{"compound": "Sc3GeSe2", "space_group": "Immm", "method": "HSE06 hybrid DFT", "unit-cell volume (12 atoms) [Å³]": 246.1}
{"compound": "ZrFeSi", "space_group": "Pnma", "method": "r2SCAN meta-GGA", "conventional cell volume (Z = 4) [Å³]": 184.9}
{"compound": "NiCuSb2", "space_group": "P-3m1", "method": "DFT-LDA", "cell volume V (4 atoms) [Å³]": 70.44}
{"compound": "C4H3N3", "space_group": "Pc", "method": "HSE06+D3", "volume of the unit cell (20 atoms) [Å³]": 217.7}
{"compound": "Mo4Al3", "space_group": "P6/mmm", "method": "TM", "unit cell volume [Å³]": 103.4, "number of atoms in the cell": 7}
{"compound": "B2 HfCo", "space_group": "Pm-3m", "method": "MS2", "unit cell volume [Å³]": 31.06, "number of atoms in the cell": 2, "volume per atom [Å³]": 15.53}
{"compound": "Pd5Ag2Sb", "space_group": "I4/mmm", "method": "DFT (PBEsol)", "cell volume V [Å³]": 250.5, "number of atoms in the cell": 16}
{"compound": "YIr2Sn2", "space_group": "P4/nmm", "method": "r2SCAN meta-GGA", "unit-cell volume (Z = 2) [Å³]": 209.7}
{"compound": "Nb3P7", "space_group": "Cm", "method": "r2SCAN meta-GGA", "unit-cell volume [Å³]": 321.4, "number of atoms in the cell": 20, "volume per atom [Å³]": 16.07}
{"compound": "MoNCl", "space_group": "P21/m", "method": "r2SCAN meta-GGA", "volume of the conventional unit cell [Å³]": 199.6, "number of formula units Z": 4}
{"compound": "In2GaAl3As4Sb2", "space_group": "Cm", "method": "DFT (PBEsol)", "unit cell volume (Z = 2) [Å³]": 636.3}
{"compound": "MgLa2Y", "space_group": "P4mm", "method": "PBEsol+U", "volume of the conventional unit cell (4 atoms) [Å³]": 122.9, "volume per atom [Å³]": 30.71}
{"compound": "Ag15Hg(AsO4)(SO4)3Te4", "space_group": "R3", "method": "r2SCAN meta-GGA", "volume of the conventional unit cell (hexagonal axes) [Å³]": 2016, "number of formula units Z": 3}
{"compound": "ScIr3B2", "space_group": "P6/mmm", "method": "r2SCAN meta-GGA", "volume of the conventional unit cell [Å³]": 77.10, "number of atoms in the cell": 6, "volume per atom [Å³]": 12.85}
{"compound": "Pb4S2SeTe", "space_group": "R3m", "method": "DFT (PBEsol)", "cell volume (hexagonal axes) [Å³]": 675.5, "number of atoms in the cell": 24}
{"compound": "Au2NiSn", "space_group": "Fm-3m", "method": "MACE-MPA-0 (machine-learned potential)", "cell volume (Z = 4) [Å³]": 277.1}
{"compound": "Cu3AlAs2", "space_group": "P31m", "method": "r2SCAN+rVV10", "unit cell volume (Z = 12) [Å³]": 1187}
{"compound": "Pt3Au2CuSn6", "space_group": "P-3m1", "method": "DFT (PBE)", "cell volume (12 atoms) [Å³]": 258.8}
{"compound": "Cd2Al4Cr3Te12", "space_group": "C2/m", "method": "r2SCAN+rVV10", "unit cell volume [Å³]": 1279, "number of formula units Z": 2, "volume per atom [Å³]": 30.46}
{"compound": "Ba2CaCrO6", "space_group": "Fm-3m", "method": "r2SCAN+U", "cell volume [Å³]": 552.8, "number of formula units Z": 4}
{"compound": "AlBP2", "space_group": "C2/m", "method": "DFT (PBE)", "cell volume V (Z = 4) [Å³]": 236.0, "volume per atom [Å³]": 14.75}
{"compound": "Cs5Ga3Se7", "space_group": "C2/m", "method": "r2SCAN+rVV10", "cell volume V [Å³]": 2120, "number of atoms in the cell": 60}
{"compound": "MgFe4As12", "space_group": "Im-3", "method": "r2SCAN meta-GGA", "unit cell volume (Z = 2) [Å³]": 576.0}
{"compound": "AuIn2", "space_group": "I4/mcm", "method": "HSE06 hybrid DFT", "cell volume [Å³]": 267.2, "number of formula units Z": 4}